Within r2SCAN+rVV10, SbAs (space group R3m) is found to have a magnetic moment of 0.00 μB per formula unit.

Fe₃Mn₂Ni₃Pt₄ (space group P2/m) was studied in DFT (r2SCAN) (remark: doubtful; another spin order may be lower), where its total spin moment equals 13.51 μB per formula unit.

Within DFT (r2SCAN), GaPd₁₄Sn (space group P4/mmm) is found to have a total magnetic moment per formula unit of 0.00 μB.

Within DFT (r2SCAN), V3AlC (space group Cmcm) is found to have a total spin moment of 0.00 μB/formula unit.

CaO₆OsSc (space group P3̄1c) was studied in DFT (r2SCAN), where its net magnetic moment equals 1.00 μB per formula unit.

Within OFR2, Au₇V (space group I4/mmm) (remark: another spin order may be lower) is found to have a magnetic moment of 2.52 μB per formula unit.

AlCu₃Ni₂O₆ (space group C2/m) was studied in DFT (r2SCAN) (remark: another spin order may be lower), where its magnetic moment equals 2.00 μB/formula unit.

Within r2SCAN+rVV10, HfLuO₂P (space group P3m1) is found to have a net magnetic moment of 0.00 μB per formula unit.